At the r²SCAN level, EuPd₃ [Pm-3m] shows a crystallographic density Dx of 10.92 g cm⁻³.
At the SCAN level, CdMn2ZnTe4 [R3m] shows a largest local spin magnetic moment μ_spin of 4.438 Bohr magnetons.